Computed values

| Crystal | Space group | Theory | N(E) within ~0.4 eV of EF [states/eV per atom] |
|---|---|---|---|
| Ti2Zr5N7 | I4/mmm | r²SCAN | 0.386 |